First-principles data

CoP$_2$ (cobalt diphosphide) (P2$_1$/c) was studied in DFT-r2SCAN, where its effective mass of electrons equals 1.20 mₑ.

NbV$_3$O$_{10}$ (Pm) was studied in MS1 (remark: doubtful), where its effective mass of electrons equals 1.96 mₑ.